Computed values

Crystal; Space group; Theory; Result
tetragonal BeSe; P4_2/mnm; r²SCAN+D3(BJ)-ATM; "unit cell volume 142.1 Å³; number of atoms in the cell 8"
ZnGaPS; R3m; optB86b-vdW; "unit cell volume (hexagonal axes) 242.3 Å³; number of formula units Z 3; volume per atom 20.19 Å³"